Computed values

Q: What does DFT (PBE) give for Ti3SnN (Pm-3m)?
A: The unit-cell volume is 74.60 Å³ and the number of formula units Z is 1.

Q: What does r²SCAN+rVV10 give for Y5Sb2P (Pnma)?
A: The unit-cell volume is 837.1 Å³ and the number of formula units Z is 4.

Q: What does r²SCAN+rVV10 give for 1T-Ta2CS2 (P-3m1)?
A: The unit-cell volume is 79.93 Å³, the number of formula units Z is 1 and the volume per atom is 15.99 Å³.

Q: What does DFT-LDA give for BaRhPb3 (I4mm)?
A: The unit-cell volume (10 atoms) is 275.9 Å³.

Q: What does DFT-LDA give for ZrTiSiN (R3m)?
A: The unit-cell volume (hexagonal axes, 12 atoms) is 161.8 Å³ and the volume per atom is 13.49 Å³.

Q: What does r2SCAN meta-GGA give for K4Na4O(O2)3 (P-6m2)?
A: The unit-cell volume (15 atoms) is 234.6 Å³ and the volume per atom is 15.64 Å³.

Task: estimate the r²SCAN+U result for NiAsO3 (P1).
Answer: unit-cell volume 120.2 Å³ and number of atoms in the cell 10

Task: estimate the r2SCAN meta-GGA result for LiPt (P6_3/mmc).
Answer: unit-cell volume (Z = 2) 54.32 Å³